Computed values

crystal & space group & system & method & lowest optical phonon frequency at Γ (imaginary shown as negative) [cm⁻¹] \\
\hline
CsKBr2 & R-3m, No. 166 & under 1 GPa & GGA-PBEsol & 68.14 \\